Mo6IrAl (Pm-3, No. 200)
functional: vdW-DF-cx
unit-cell volume: 121.5 Å³
number of atoms in the cell: 8

Tl3AgO2 (Ibam)
functional: DFT (r2SCAN)
unit-cell volume: 548.6 Å³
number of atoms in the cell: 24

ZrTaW4 (P63mc)
functional: hybrid DFT (HSE06)
unit-cell volume (Z = 2): 214.3 Å³

PbTiO3 (P2_1/m, No. 11)
functional: DFT (LDA)
unit-cell volume: 142.7 Å³
number of atoms in the cell: 10
volume per atom: 14.27 Å³

InGaAlSb3 (Pm, No. 6)
functional: DFT (PBEsol)
unit-cell volume (12 atoms): 318.9 Å³
volume per atom: 26.58 Å³

Tl4V2O7 (P-3m1, No. 164)
functional: DFT (r2SCAN)
unit-cell volume: 237.5 Å³
number of formula units Z: 1

Ba2BiInS5 (Cmc2_1, No. 36)
functional: DFT (LDA)
unit-cell volume: 922.3 Å³
number of formula units Z: 4

Mn2Pb3Se2Te3 (R3m, No. 160)
functional: SevenNet-l3i5 (machine-learned potential)
remark: not the ground state
unit-cell volume (hexagonal axes): 867.5 Å³
number of formula units Z: 3